Simulation summary

orthorhombic Sc₄O (space group Cmce) | r²SCAN | Sc root mean square displacement (1D RMSD) at 0 K: 0.047 Å | O root mean square displacement (1D RMSD) at 0 K: 0.059 Å
amorphous Al2SiO5, P on Si's site | HSE (remark: this method missed its lab check; a learned potential made the glass; HSE06 spreads holes too much in silica; often inside a band) | SD of vertical charge transition level from E_VBM across defect sites (q: 0 → -1): 0.52 eV
Gd₂Ti₂O₇(110)/BaZnF₄(010) heterojunction | r²SCAN+rVV10 with HSE06 band edges (remark: 4f levels left out) | valence band step from BaZnF₄ to Gd₂Ti₂O₇: 1.14 eV | conduction band step from BaZnF₄ to Gd₂Ti₂O₇: -1.54 eV
monoclinic YBiBr₆ (space group C2) | r²SCAN+rVV10 shifted to the HSE06 gap | long-wavelength limit of the optical refractive index n_∞: 2.07 | high-frequency relative permittivity: 4.29 | index of refraction at 589 nm: 2.16 | zero-frequency electronic birefringence Δn(0): 0.053 | birefringence at 589 nm: 0.063 | constringence: 16
hexagonal CdCu₆In (space group P6̄m2) | optB86b-vdW | calculated electronic band gap: 0.00 eV
orthorhombic FeIrPt₂ (space group Cmmm) | r²SCAN | Fe-projected spin moment magnitude from a calculation with spin-orbit coupling: 3.40 μB | Ir-projected spin moment magnitude from a calculation with spin-orbit coupling: 0.38 μB | Pt-projected spin moment magnitude from a calculation with spin-orbit coupling: 0.31 μB | net spin moment μ_S from a spin-orbit calculation: 4.29 μB per formula unit
monoclinic Rh₃Cu (space group C2/m) | r²SCAN (remark: metallic, and in good metals electrons carry most of the heat) | Pugh's ratio B/G: 2.08 | longitudinal sound velocity: 5.91 km s⁻¹ | S-wave velocity V_S: 3.20 km s⁻¹ | average sound velocity: 3.57 km s⁻¹ | Debye temperature T_D: 449 K | glass limit of κ_lat: 1.2 W/mK
monoclinic tantalum trisulfide (space group P2₁/m), electron carriers | r²SCAN+SOC (remark: The undoped crystal's own electrons and holes change the coefficient by 10 μV/K or more up to 10¹⁹ per cm³ at 300 K, up to 10²⁰ at 600 K and up to 10²⁰ at 900 K, and the second set's often at heavier doping and lower temperature too. Those values hang on the gap, and on giving electrons and holes the same relaxation time. r2SCAN usually makes a gap too narrow. HSE06 gives these bands a gap of 0.49 eV) | Seebeck coefficient at 900 K and a carrier concentration of 1e+18 cm⁻³: -17 uV/K | Seebeck coefficient at 900 K and a carrier concentration of 1e+19 cm⁻³: -27 uV/K | Seebeck coefficient at 900 K and a carrier concentration of 1e+20 cm⁻³: -94 uV/K | Seebeck coefficient at 900 K and a carrier concentration of 1e+21 cm⁻³: -41 uV/K
tetragonal Ca₂Au (space group I4/mmm) | GGA-PBEsol | Voigt–Reuss–Hill shear modulus: 16.60 GPa | VRH-averaged elastic modulus E: 42.62 GPa | elastic constant C11: 63.13 GPa | elastic constant C12: 24.03 GPa | elastic constant C13: 20.66 GPa | elastic constant C33: 44.16 GPa
tetragonal SnGeO₄ (space group I4̄m2), 5 GPa | GGA-PBEsol (remark: doubtful: two programs disagree under PBEsol) | direction-averaged lattice contribution to the thermal conductivity at 300 K: 10.71 W/mK | c-axis lattice thermal conductivity at 300 K: 9.003 W/mK | lattice thermal conductivity (κ_xx + κ_yy + κ_zz)/3 at 300 K with one isotope per element: 10.83 W/mK
tetragonal MnCo₂Ga₃ (space group P4/mmm), (110) surface plane, ISPIN = 1 | r²SCAN | work function: 4.72 eV
orthorhombic La₂MgZnS₅ (space group Cmc2₁) | r²SCAN | ΔE_hull: 15 meV per atom | cohesive energy: 4.84 eV atom⁻¹ | D_calc: 4.53 g/cm³
tetragonal La₂PdO₅ (space group I4/m) | r²SCAN | 5d orbital population per La atom (occupied states): 1.1 | DOS-weighted average of E − E_F over occupied La 5d states: -2.58 eV | 4f orbital population per La atom (occupied states): 0.2 | DOS-weighted average of E − E_F over occupied La 4f states: -1.52 eV | 4d orbital population per Pd atom (occupied states): 8.0 | DOS-weighted average of E − E_F over occupied Pd 4d states: -3.78 eV
cubic CuZnGa (space group F4̄3m) | r²SCAN | unscreened free-carrier plasma energy ħω_p: 9.52 eV | first (lowest) plasmon energy: 13.29 eV | plasmonic figure of merit −ε′/ε″ at 633 nm: 2.1 | solar energy absorption of an opaque layer: 17 % | daylight transmittance of a 10 nm film: 31 % | interband ε_2 averaged over 800–2500 nm: 25
rhombohedral Ti₂InN (space group R3̄m) | r²SCAN | 450 nm reflectance: 52 % | 550 nm reflectance: 55 % | 633 nm reflectance: 51 % | 650 nm reflectance: 52 %
rhombohedral BaCa₂MgAu₄ (space group R3̄m) | r²SCAN | average volume of barium atoms by Bader partitioning: 29.2 Å^3 | average volume of calcium atoms by Bader partitioning: 13.9 Å^3 | average volume of magnesium atoms by Bader partitioning: 7.1 Å^3 | average volume of gold atoms by Bader partitioning: 35.0 Å^3
LiFeGeO4 (space group R3) | r²SCAN+U | bulk elastic modulus: 82 GPa
monoclinic CoVSe₃ (space group P2₁/m) | r²SCAN | E_f: -0.58 eV atom⁻¹
trigonal RbTlZn₂P₂ (space group P3̄m1) | LDA | Voigt–Reuss–Hill shear modulus: 29.44 GPa | VRH-averaged elastic modulus E: 73.75 GPa | elastic constant C11: 124.7 GPa | elastic constant C12: 45.30 GPa | elastic constant C13: 21.11 GPa
NaBaCuF6 (space group P312) | HSE | calculated direct band gap: 4.27 eV
Ti3NiAl2N (space group Fd-3m) | r²SCAN | NN Ti–N separation: 2.11 Å | NN Ni–Al separation: 2.44 Å
trigonal HgZn₅S₅Se (space group P3m1) | M11 | onset energy of strong light absorption (abs. coeff. 10/μm): 6.856 eV | reflectance R at λ = 589 nm: 10.62 % | index of refraction at 589 nm: 1.967 | Im(ñ) at 589 nm: 0.000 | index of refraction at 193 nm: 2.298 | Im(ñ) at 193 nm: 0.000
hexagonal SrAuAs (space group P6̄m2), (112̄0) surface plane, 11.0 Å slab | r²SCAN+rVV10 | average DOS within approximately ±0.2 eV of the Fermi level: 0.166 states/eV per atom
rhombohedral PmBN₂ (space group R3̄c) | r²SCAN (remark: 4f levels left out) | ΔE_hull: 0.0 meV per atom | D_calc: 6.34 g/cm³
HfSi(210) on a GeAsSe(001) substrate | r²SCAN+rVV10 | d_min (film–substrate): 2.50 Å | interface dipole: -0.84 eV
monoclinic BaSnZnSb₂ (space group Cc), neutral Ba vacancy (V_Ba), supercell size: 30 atoms, reference: pure elements | AM05 (remark: doubtful: it includes the strain energy of another functional's geometry) | formation energy E_f: 3.07 eV
trigonal Mn₆C₂N (space group P3̄1m) | r²SCAN | real permittivity ε′ at 633 nm: 1.3 | imaginary part of the dielectric function at 633 nm: 22
orthorhombic Ta₂AsP (space group Imm2) | BEEF-vdW | average DOS within approximately ±0.2 eV of the Fermi level: 0.142 states/eV per atom
Ta4W3Pd (space group Pmmm) | r²SCAN | 450 nm reflectance: 53 % | 550 nm reflectance: 60 % | 633 nm reflectance: 63 % | 650 nm reflectance: 63 %
titanium silicon carbide MAX phase | r²SCAN, with independent particles | extinction coefficient κ of the film at a wavelength of 365 nm: 2.51 | film n at 365 nm: 2.71
hexagonal YCu₂In (space group P6₃/mmc) | r²SCAN | 4d orbital population per Y atom (occupied states): 2.3 | DOS-weighted average of E − E_F over occupied Y 4d states: -2.26 eV | 3d orbital population per Cu atom (occupied states): 9.7 | DOS-weighted average of E − E_F over occupied Cu 3d states: -3.13 eV | 5s orbital population per In atom (occupied states): 1.2 | DOS-weighted average of E − E_F over occupied In 5s states: -6.05 eV
rhombohedral LaRhH₆ (space group R3̄m) | GGA-PBEsol | Debye temperature derived from elastic moduli: 455.3 K